r2SCAN meta-GGA predicts that tetragonal RhNi$_{3}$ in I4/mmm (remark: metallic, and in good metals electrons carry most of the heat) has a Pugh's ductility index (B/G) of 2.17, a longitudinal elastic wave velocity (v$_{l}$) of 6.00 km s⁻¹, a v$_{t}$ of 3.21 km s⁻¹, a Debye sound velocity v$_{D}$ of 3.58 km s⁻¹, a Debye temperature T$_{D}$ of 472 K and a κ$_{min}$ of 1.4 W/(m·K).
r2SCAN meta-GGA gives trigonal Zn$_{2}$SrP$_{2}$ in P$\bar{3}$m1 a Pugh's ductility index (B/G) of 1.49, a longitudinal elastic wave velocity (v$_{l}$) of 5.40 km s⁻¹, a v$_{t}$ of 3.22 km s⁻¹, a Debye sound velocity v$_{D}$ of 3.56 km s⁻¹, a Debye temperature T$_{D}$ of 387 K and a κ$_{min}$ of 0.88 W/(m·K).
r2SCAN+U predicts that BaMnSnF6 in P3 has a Pugh's ductility index (B/G) of 2.23, a longitudinal elastic wave velocity (v$_{l}$) of 3.99 km s⁻¹, a v$_{t}$ of 2.11 km s⁻¹, a Debye sound velocity v$_{D}$ of 2.36 km s⁻¹, a Debye temperature T$_{D}$ of 282 K and a κ$_{min}$ of 0.73 W/(m·K).
r2SCAN+rVV10 gives C4H2CsN3O4 in P21/c a Pugh's ductility index (B/G) of 2.53, a longitudinal elastic wave velocity (v$_{l}$) of 3.46 km s⁻¹, a v$_{t}$ of 1.76 km s⁻¹, a Debye sound velocity v$_{D}$ of 1.97 km s⁻¹, a Debye temperature T$_{D}$ of 256 K and a κ$_{min}$ of 0.74 W/(m·K).
r2SCAN meta-GGA predicts that rhombohedral Ag$_{2}$Pd$_{7}$Ba$_{3}$ in R$\bar{3}$m (remark: metallic, and in good metals electrons carry most of the heat) has a Pugh's ductility index (B/G) of 2.86, a longitudinal elastic wave velocity (v$_{l}$) of 3.74 km s⁻¹, a v$_{t}$ of 1.82 km s⁻¹, a Debye sound velocity v$_{D}$ of 2.05 km s⁻¹, a Debye temperature T$_{D}$ of 221 K and a κ$_{min}$ of 0.54 W/(m·K).
r2SCAN+rVV10 predicts that triclinic C$_{13}$H$_{14}$BrN$_{3}$O$_{2}$ in P$\bar{1}$ has a Pugh's ductility index (B/G) of 2.55, a longitudinal elastic wave velocity (v$_{l}$) of 3.64 km s⁻¹, a v$_{t}$ of 1.85 km s⁻¹, a Debye sound velocity v$_{D}$ of 2.07 km s⁻¹, a Debye temperature T$_{D}$ of 288 K and a κ$_{min}$ of 0.89 W/(m·K).
r2SCAN+rVV10 predicts that monoclinic C$_{2}$H$_{6}$BaN$_{4}$O$_{5}$ in P2$_{1}$/c has a Pugh's ductility index (B/G) of 2.74, a longitudinal elastic wave velocity (v$_{l}$) of 4.26 km s⁻¹, a v$_{t}$ of 2.11 km s⁻¹, a Debye sound velocity v$_{D}$ of 2.37 km s⁻¹, a Debye temperature T$_{D}$ of 324 K and a κ$_{min}$ of 1.0 W/(m·K).
r2SCAN+rVV10 predicts that orthorhombic ZrUCsTe$_{5}$ in Pmma (remark: metallic, and in good metals electrons carry most of the heat) has a Pugh's ductility index (B/G) of 1.72, a longitudinal elastic wave velocity (v$_{l}$) of 2.59 km s⁻¹, a v$_{t}$ of 1.48 km s⁻¹, a Debye sound velocity v$_{D}$ of 1.65 km s⁻¹, a Debye temperature T$_{D}$ of 150 K and a κ$_{min}$ of 0.29 W/(m·K).